First-principles data

Al3Cu4Ir3 (#10) | DFT-r2SCAN | conventional cell volume: 136.6 Å³ | number of formula units Z: 1 | volume per atom: 13.66 Å³
VCo3Ni12 (P4/mmm) | DFT-r2SCAN | conventional cell volume: 171.5 Å³ | number of formula units Z: 1 | volume per atom: 10.72 Å³
Mo3W2Ta4 (#164) | DFT (LDA) | conventional cell volume: 144.3 Å³ | number of formula units Z: 1 | volume per atom: 16.03 Å³
ArXe35 (P-6m2) | rev-vdW-DF2 | conventional cell volume: 2144 Å³ | number of atoms in the cell: 36 | volume per atom: 59.56 Å³
TaBiOF6 (#4) | DFT-r2SCAN | conventional cell volume: 283.7 Å³ | number of atoms in the cell: 18 | volume per atom: 15.76 Å³
SrPd (Pm-3m) | r2SCAN+rVV10 | conventional cell volume: 49.74 Å³ | number of atoms in the cell: 2
Cd2Hg2SSe3 (Amm2) | MACE-MPA-0 (machine-learned potential) | conventional cell volume: 474.6 Å³ | number of formula units Z: 2 | volume per atom: 29.66 Å³
WMg (#65) | PET-OMAD-S (machine-learned potential) | conventional cell volume (4 atoms): 66.47 Å³
Zr2Pt2GaAl (Amm2) | PET-OMAD-S (machine-learned potential) | conventional cell volume: 201.8 Å³ | number of formula units Z: 2
PdLi2H4 (#139) | DFT-PBE | conventional cell volume: 132.5 Å³ | number of formula units Z: 2
cubic GeTe | DFT-PBEsol | conventional cell volume (Z = 4): 205.9 Å³
GaVMn2 (#225) | DFT-r2SCAN | conventional cell volume (Z = 4): 221.6 Å³ | volume per atom: 13.85 Å³
Si3GeO8 (C2) | rigid-ion Morse (force field) | conventional cell volume (24 atoms): 347.7 Å³ | volume per atom: 14.49 Å³
Cu3PSe4 (#31) | DFT-r2SCAN | conventional cell volume (Z = 2): 326.2 Å³
MnV5Cr2 (I4/mmm) | r2SCAN+rVV10 (remark: doubtful: a missing or small moment may come from starting with too little spin, or none) | conventional cell volume (16 atoms): 194.4 Å³
Ba7Sr8SbO32 (#1) | r2SCAN0 | conventional cell volume (48 atoms): 741.1 Å³
WTa5N6 (#162) | DFT-PBE | conventional cell volume (12 atoms): 129.5 Å³
CdAgAsS4 (#82) | AM05 | conventional cell volume: 318.0 Å³ | number of atoms in the cell: 14
CuMg2LiAg4Sc8 (#44) | PET-OMat-S (machine-learned potential) | conventional cell volume: 657.6 Å³ | number of atoms in the cell: 32
InAgC4N4 (#215) | WC | conventional cell volume: 255.7 Å³ | number of atoms in the cell: 10 | volume per atom: 25.57 Å³
TiLiRb2Br6 (#12) | r2SCAN+U+rVV10 | conventional cell volume: 593.4 Å³ | number of formula units Z: 2
MgHg2Zn4O7 (R3m) | DFT-r2SCAN | conventional cell volume (hexagonal axes, Z = 3): 552.0 Å³ | volume per atom: 13.14 Å³
BaIrNiAg (R3m) | DFT-HSE06 | conventional cell volume (hexagonal axes): 269.5 Å³ | number of atoms in the cell: 12
NiPt2Fe (#119) | EAM (force field) | conventional cell volume (8 atoms): 101.7 Å³
ZrW3Se8 (#25) | GFN1-xTB (tight binding) | conventional cell volume (Z = 1): 239.8 Å³
TaSc15Bi12Ca16S20 (#160) | r2SCAN+rVV10 | conventional cell volume (hexagonal axes): 4497 Å³ | number of formula units Z: 3 | volume per atom: 23.42 Å³
AgSnGeSe4 (C2) | MACE-MPA-0 (machine-learned potential) | conventional cell volume: 407.1 Å³ | number of formula units Z: 2
beta-Mo2N | DFT-PBEsol | conventional cell volume: 141.2 Å³ | number of atoms in the cell: 12
NbY3N4 (#65) | DFT-HSE06 | conventional cell volume (Z = 2): 210.1 Å³ | volume per atom: 13.13 Å³
Sb2STe2 (#11) | PET-MAD-S 1.6 (machine-learned potential) | conventional cell volume: 320.5 Å³ | number of formula units Z: 2
Lu2SbHO2 (#42) | r2SCAN+D3 | conventional cell volume: 373.0 Å³ | number of atoms in the cell: 24
CuAgPb2S2F2 (#115) | DFT-PBEsol | conventional cell volume (8 atoms): 139.8 Å³